Simulation summary

| Formula | Space group | Method | Result |
|---|---|---|---|
| Ba2SnTe3 | P-3m1, trigonal | PET-OMat-S (machine-learned potential) | unit-cell volume (6 atoms) 244.2 Å³; volume per atom 40.70 Å³ |
| Cu2ClI | P4mm, tetragonal | PBE+D3(BJ) | unit-cell volume 86.47 Å³; number of formula units Z 1 |
| Ni3S4 | Fd-3m, cubic | PET-OMat-S (machine-learned potential) | unit-cell volume 838.0 Å³; number of formula units Z 8 |
| Sr2HfSnO6 | I4/m, tetragonal | r2SCAN | unit-cell volume 269.2 Å³; number of atoms in the cell 20 |
| Cd4ZnSTeSe3 | C2, monoclinic | PBEsol | unit-cell volume 1087 Å³; number of atoms in the cell 40 |
| Sc3CuAg2Se6 | P-31m, trigonal | r2SCAN | unit-cell volume (Z = 1) 252.3 Å³ |
| Ir7Al | Fm-3m, cubic | r2SCAN | unit-cell volume (32 atoms) 453.6 Å³ |
| NaZnAs | P4/nmm | LAK | unit-cell volume (6 atoms) 123.3 Å³; volume per atom 20.55 Å³ |
| Sr2Co5B4 | Fmmm, orthorhombic | PBE | unit-cell volume (44 atoms) 537.2 Å³ |
| Ag8O3F | P-3m1, trigonal | BLYP | unit-cell volume (12 atoms) 191.2 Å³ |
| Ag4TeS5 | I4/m | r2SCAN | unit-cell volume 388.2 Å³; number of formula units Z 2 |
| K5Fe2VO6 | I-42d | PBE+U | unit-cell volume (Z = 4) 1069 Å³ |
| Y6RhZn5 | Cmmm, orthorhombic | r2SCAN | unit-cell volume 529.7 Å³; number of atoms in the cell 24 |
| TlHgAuSe2 | P2/c | HSE06+D3 | unit-cell volume 262.0 Å³; number of atoms in the cell 10 |
| TaNi2Te2Se | P21/m | r2SCAN+rVV10 | unit-cell volume 265.7 Å³; number of formula units Z 2; volume per atom 22.14 Å³ |
| GaAl2P2As | Imm2, orthorhombic | PBEsol | unit-cell volume 253.6 Å³; number of formula units Z 2 |
| Ba4MgHgP4 | Cm | r2SCAN+rVV10 | unit-cell volume 605.2 Å³; number of formula units Z 2 |
| MnV2O5 | Cmcm, orthorhombic | r2SCAN+U | unit-cell volume 365.8 Å³; number of formula units Z 4 |
| ZnSe | R3m, rhombohedral | r2SCAN | unit-cell volume (hexagonal axes) 545.8 Å³; number of formula units Z 12 |
| NaCl-type NaH | - | LDA | unit-cell volume (8 atoms) 103.2 Å³ |
| Ca2AuMg | P4/mmm, tetragonal | r2SCAN+SOC | unit-cell volume (4 atoms) 104.1 Å³; volume per atom 26.02 Å³ |
| Gd3Pd4Zn4 | Immm | r2SCAN | unit-cell volume (22 atoms) 418.9 Å³ |
| Cd2HfZrO6 | P4/mmm, tetragonal | WC | unit-cell volume 135.8 Å³; number of formula units Z 1 |
| SnC2Si2 | Cm, monoclinic | LDA | unit-cell volume (20 atoms) 280.5 Å³ |
| Gd(SeO3)F | P-1 | r2SCAN | unit-cell volume 204.4 Å³; number of atoms in the cell 12 |
| SiO2 | P6_322, hexagonal | non-SCC DFTB (tight binding) | unit-cell volume (Z = 4) 176.8 Å³ |
| V3FeO6 | R3, rhombohedral | PET-OMat-S (machine-learned potential) | unit-cell volume (hexagonal axes, 30 atoms) 319.7 Å³ |
| ZnNiF6 | R-3, rhombohedral | r2SCAN+rVV10 | unit-cell volume (hexagonal axes) 257.3 Å³; number of atoms in the cell 24; volume per atom 10.72 Å³ |
| Zr2TiGeO8 | Pmmm, orthorhombic | PBEsol | unit-cell volume (Z = 1) 137.2 Å³ |
| CoAlO2(OH)2 | Pm, monoclinic | r2SCAN+rVV10 | unit-cell volume 61.28 Å³; number of formula units Z 1 |
| CrPt7 | I4/mmm, tetragonal | SevenNet-l3i5 (machine-learned potential) | unit-cell volume 247.1 Å³; number of formula units Z 2 |
| cubic LaH2 | - | r2SCAN | unit-cell volume (Z = 4) 182.5 Å³ |